Calculated properties

compound, space group, functional, Pu 6d orbital occupancy per atom, DOS-weighted average of E − EF over occupied Pu 6d states [eV], Pu 5f orbital occupancy per atom, DOS-weighted average of E − EF over occupied Pu 5f states [eV], F 2p orbital occupancy per atom, DOS-weighted average of E − EF over occupied F 2p states [eV]
CaPu2F11, Ibam, r2SCAN+U, 1.1, -3.93, 4.5, -1.84, 5.5, -3.01